Within r2SCAN with HSE06 band edges, a Ti vacancy in anatase TiO$_2$ (space group No. 141) (in the growth that favours it most) (remark: further charges may be stable) is found to have a formation energy with Fermi level at valence band top (charge -2) of 9.86 eV and a formation energy with Fermi level at valence band top (charge -4) of 12.50 eV.

Within r2SCAN with HSE06 band edges, Li incorporated on the Ca sublattice in CaZrSi$_2$O$_7$ (space group No. 5) (in the growth that favours it most) (remark: further charges may be stable) is found to have a formation energy with Fermi level at valence band top (charge 0) of 1.88 eV and a formation energy with Fermi level at valence band top (charge -1) of 3.37 eV.

An In vacancy in 2H-CuInO$_2$ (in the growth that favours it most) was studied in r2SCAN with HSE06 band edges (remark: further charges may be stable), where its formation energy with Fermi level at valence band top (charge -2) equals 6.14 eV and its formation energy with Fermi level at valence band top (charge -3) equals 7.65 eV.

A Cd vacancy in Ag$_4$CdSi$_2$S$_7$ (space group No. 9) (in the growth that favours it most) was studied in r2SCAN with HSE06 band edges (remark: further charges may be stable), where its formation energy with Fermi level at valence band top (charge +2) equals 1.25 eV, its formation energy with Fermi level at valence band top (charge -1) equals 1.75 eV and its formation energy with Fermi level at valence band top (charge -2) equals 2.49 eV.

Within r2SCAN+rVV10 with HSE06 band edges, a H vacancy in C$_{10}$H$_{16}$N$_2$O$_7$ (space group No. 1) (site 1a at 0.67 0.71 0.48, in equilibrium with the phases into which the crystal would decompose) (remark: further charges may be stable) is found to have a formation energy with Fermi level at valence band top (charge +1) of 0.60 eV, a formation energy with Fermi level at valence band top (charge 0) of 2.12 eV and a formation energy with Fermi level at valence band top (charge -1) of 3.48 eV.

Cl incorporated on the O sublattice in Sr$_3$B$_6$O$_{11}$F$_2$ (space group No. 4) (site 2a at 0.05 0.48 0.45, in the growth that favours it most) was studied in r2SCAN with HSE06 band edges, where its formation energy with Fermi level at valence band top (charge +1) equals -0.05 eV, its formation energy with Fermi level at valence band top (charge 0) equals 5.15 eV and its formation energy with Fermi level at valence band top (charge -1) equals 9.44 eV.

N incorporated on the Te sublattice in Cu$_2$ZnSiTeS$_3$ (space group No. 8) (in the growth that favours it most) was studied in r2SCAN with HSE06 band edges, where its formation energy with Fermi level at valence band top (charge 0) equals 3.18 eV and its formation energy with Fermi level at valence band top (charge -1) equals 3.29 eV.

An Y vacancy in yttrium gallium garnet (Y$_3$Ga$_5$O$_{12}$) (in the growth that favours it most) was studied in r2SCAN with HSE06 band edges (remark: further charges may be stable), where its formation energy with Fermi level at valence band top (charge -2) equals 9.42 eV and its formation energy with Fermi level at valence band top (charge -3) equals 11.80 eV.

A Sn vacancy in α-SnS (space group No. 62) (in the growth that favours it most) was studied in r2SCAN+rVV10 with HSE06 band edges (remark: further charges may be stable), where its formation energy with Fermi level at valence band top (charge -2) equals 1.85 eV.

Within r2SCAN with HSE06 band edges, a Nb vacancy in HfNb$_3$O$_6$ (space group No. 148) (in the growth that favours it most) (remark: further charges may be stable) is found to have a formation energy with Fermi level at valence band top (charge +1) of 2.93 eV, a formation energy with Fermi level at valence band top (charge 0) of 3.44 eV, a formation energy with Fermi level at valence band top (charge -1) of 4.36 eV, a formation energy with Fermi level at valence band top (charge -2) of 5.76 eV and a formation energy with Fermi level at valence band top (charge -3) of 7.56 eV.

Cl incorporated on the O sublattice in BaZn$_2$O$_3$ (space group No. 71) (site 2c at 0.5 0.5 0, in the growth that favours it most) was studied in r2SCAN with HSE06 band edges (remark: further charges may be stable), where its formation energy with Fermi level at valence band top (charge 0) equals 3.43 eV.

Within r2SCAN with HSE06 band edges, Al incorporated on the Mg sublattice in MgHgSi$_2$P$_4$ (space group No. 82) (in the growth that favours it most) is found to have a formation energy with Fermi level at valence band top (charge +1) of -0.96 eV and a formation energy with Fermi level at valence band top (charge 0) of 1.21 eV.

An interstitial Li atom in Ag$_2$CO$_3$ (space group No. 11) (in equilibrium with the phases into which the crystal would decompose) was studied in r2SCAN with HSE06 band edges (remark: further charges may be stable), where its formation energy with Fermi level at valence band top (charge +1) equals 0.93 eV.

Cr on Al's site in Bi3Al5O12 (space group Ia-3d) (site 24d at 0.38 0 0.25, in the growth that favours it most) was studied in r2SCAN with HSE06 band edges (remark: further charges may be stable), where its formation energy with Fermi level at valence band top (charge -3) equals 12.07 eV.

C incorporated on the O sublattice in CaPt$_3$O$_6$ (space group No. 65) (site 8p at 0.21 0.37 0, in the growth that favours it most) was studied in r2SCAN with HSE06 band edges (remark: further charges may be stable), where its formation energy with Fermi level at valence band top (charge 0) equals 4.76 eV.

Ce incorporated on the Zr sublattice in monoclinic ZrO$_2$ (in the growth that favours it most) was studied in r2SCAN with HSE06 band edges (remark: further charges may be stable), where its formation energy with Fermi level at valence band top (charge 0) equals 0.83 eV and its formation energy with Fermi level at valence band top (charge -1) equals 4.59 eV.

Within r2SCAN+rVV10 with HSE06 band edges, interstitial Se in ScInSe$_2$ (space group No. 160) (in the growth that favours it most) (remark: further charges may be stable) is found to have a formation energy with Fermi level at valence band top (charge 0) of 1.79 eV, a formation energy with Fermi level at valence band top (charge -1) of 1.79 eV and a formation energy with Fermi level at valence band top (charge -2) of 1.79 eV.

Zr incorporated on the Ta sublattice in orthorhombic Ta$_3$N$_5$ (site 4c at 0 0.2 0.25, in equilibrium with the phases into which the crystal would decompose) was studied in r2SCAN with HSE06 band edges, where its formation energy with Fermi level at valence band top (charge +3) equals -0.79 eV, its formation energy with Fermi level at valence band top (charge +2) equals 0.17 eV, its formation energy with Fermi level at valence band top (charge +1) equals 1.44 eV and its formation energy with Fermi level at valence band top (charge -1) equals 1.87 eV.

Within r2SCAN with HSE06 band edges, an interstitial H atom in double perovskite Sr$_2$InNbO$_6$ (space group No. 14) (in the growth that favours it most) (remark: further charges may be stable) is found to have a formation energy with Fermi level at valence band top (charge +1) of -1.85 eV and a formation energy with Fermi level at valence band top (charge -1) of 6.55 eV.

Within r2SCAN with HSE06 band edges, a S vacancy in ordered Cd$_{0.5}$Zn$_{0.5}$S (space group No. 115) (in the growth that favours it most) (remark: further charges may be stable) is found to have a formation energy with Fermi level at valence band top (charge +2) of -1.04 eV, a formation energy with Fermi level at valence band top (charge +1) of 0.40 eV and a formation energy with Fermi level at valence band top (charge 0) of 1.35 eV.

Within r2SCAN with HSE06 band edges, Cl incorporated on the O sublattice in cubic Lu$_2$O$_3$ (in the growth that favours it most) is found to have a formation energy with Fermi level at valence band top (charge +1) of -2.37 eV and a formation energy with Fermi level at valence band top (charge -1) of 7.64 eV.

Within r2SCAN+rVV10 with HSE06 band edges, Cl incorporated on the F sublattice in Sb$_2$F$_7$ (space group No. 11) (site 4f at 0.09 0.01 0.78, in the growth that favours it most) (remark: further charges may be stable) is found to have a formation energy with Fermi level at valence band top (charge +2) of -2.13 eV and a formation energy with Fermi level at valence band top (charge 0) of 0.93 eV.

Pb on Tl's site in Tl2HfSe3 (space group P21/m) (site 2e at 0.75 0.25 0.5, in the growth that favours it most) was studied in r2SCAN+rVV10 with HSE06 band edges, where its formation energy with Fermi level at valence band top (charge +1) equals -0.17 eV and its formation energy with Fermi level at valence band top (charge 0) equals 0.85 eV.

Within r2SCAN+rVV10 with HSE06 band edges, Sn incorporated on the Sb sublattice in orthorhombic Sb$_2$Se$_3$ (space group No. 62) (site 4c at 0.03 0.25 0.24, in the growth that favours it most) (remark: further charges may be stable; The perfect crystal gains by a distortion that a defect or a carrier set off in another calculation, so it is probably unstable at 0 K, and these numbers are for the undistorted form) is found to have a formation energy with Fermi level at valence band top (charge +1) of 1.35 eV, a formation energy with Fermi level at valence band top (charge 0) of 1.01 eV and a formation energy with Fermi level at valence band top (charge -1) of 1.34 eV.